At the Boltzmann equation in PET-MAD, on a structure that the potential relaxed and DFT didn't level, Li$_{3}$Ag$_{3}$Lu$_{6}$Mg$_{20}$S$_{32}$ (R32, rhombohedral) (temperature: 300) shows a relative contribution of four-phonon processes to the scattering of heat-carrying modes at 300 K, from the Boltzmann transport equation with a machine-learned potential of 11.0 %, a mean free path above which phonons carry half of the heat at 300 K (Boltzmann transport, machine-learned potential) of 19.4 nm, a BTE-calculated a-axis lattice thermal conductivity κ$_{L}$ at T = 300 K using a machine learning potential (MLP) of 1.25 W/m-K, a b-axis lattice thermal conductivity at 300 K (machine-learned interatomic potential, phonon BTE) of 1.25 W/m-K and a κ$_{L}$ along c at 300 K (MLIP-BTE) of 1.35 W/m-K.